DFT (PBEsol) predicts that a (100)-oriented surface of monoclinic CsCu$_2$Cl$_2$I in #11 (21.2 Å film) has a calculated band gap of 2.10 eV.

revPBE+D3 gives sodium bromate in P2₁3, No. 198 a calculated band gap of 4.60 eV. When it is measured, the optical gap is 4.85 eV (single crystal, fundamental absorption, indirect transitions, optical absorption).

DFT (r2SCAN) gives tetragonal Ag$_2$BeGeS$_4$ in #82 a calculated band gap of 1.96 eV.

r2SCAN+rVV10 predicts that tetragonal LaAsSe in #139 has a calculated band gap of 0.00 eV.

r2SCAN+rVV10 predicts that ZrNO4 in P21/m has a calculated band gap of 2.43 eV.

hybrid DFT (HSE06) gives monoclinic TiNbMoSb$_2$Te$_5$ in #8 a calculated band gap of 0.99 eV.

DFT (r2SCAN) gives MoPtNi2 in Pmm2 a calculated band gap of 0.00 eV.

DFT (PBEsol) predicts that rhombohedral BiGaF$_6$ in #148 has a calculated band gap of 4.76 eV.